Calculated properties

| crystal | symmetry | functional | remark | result |
|---|---|---|---|---|
| copper scandium selenide CuSc2Se4 | Fd-3m | r²SCAN+rVV10 | - | total magnetic moment 0.00 μB per formula unit |
| cobalt iron arsenide CoFeAs | F-43m | PBEsol | - | magnetic moment 1.17 μB per formula unit |
| Cr2Cu5Ni | I4/mmm | PBEsol | another spin order may be lower | total spin moment per formula unit 8.49 μB |
| yttrium gold telluride Y5AuTe4 | P-1 | r2SCAN | - | total spin moment 0.00 μB per formula unit |